Simulation summary

Task: estimate the GFN1-xTB (tight binding) result for zinc-blende SiGe (F-43m).
Answer: volume 23.1 Å3/atom

Q: What does r²SCAN+rVV10 give for C16H12AgClN2O4S (P-1)?
A: The E above hull is 496 meV atom⁻¹, the cohesive energy (E_coh) is 4.85 eV per atom and the ρ is 1.96 g/cm3.